Calculated properties

At the r2SCAN+rVV10 level, mitrofanovite Pt3Te4 (R-3m) (at 600 K) (remark: metallic, and in good metals electrons carry most of the heat; by r2SCAN, their part is 39 W/(m K) at 300 K; the lattice part leaves out scattering by electrons, so may be too high) shows a phononic part of the thermal conductivity for heat flow along the crystallographic a axis of 6.7 W/m·K, a κ$_{L}$,b of 6.7 W/m·K and a lattice thermal conductivity κ$_{l}$ in the c direction of 0.87 W/m·K.